tetragonal Sr2Cu2IrO5 in I4/mmm was studied in DFT (r2SCAN), where its enthalpy of formation equals -1.6 eV/atom. orthorhombic Sr2ZnP2 in Ibam was studied in DFT-PBEsol, where its enthalpy of formation equals -0.9 eV/atom. Within DFT (r2SCAN), triclinic CaEuMg4Cu4 in P-1 (remark: doubtful: it includes the strain energy of another functional's geometry) is found to have an enthalpy of formation of -0.1 eV/atom. Within r2SCAN+rVV10, monoclinic C14H18BrNOS in P21 is found to have an enthalpy of formation of -0.1 eV/atom.